First-principles data

Compound	Theory	Valence-band N_v*K* at the HSE06 level	Smallest principal hole effective mass (HSE06) [m_0]	Maximum effective mass of holes over all directions with the HSE06 hybrid functional [m_0]	Minimum vertical separation between the two highest valence bands near the VBM (HSE06) [eV]	Assured hole Fermi surface complexity factor (HSE06)	Assured HSE06 hole DOS effective mass [m_0]
B₂O₃-II	DFT-HSE06	3.7	2.17	4.28	0.00	3.7	5.65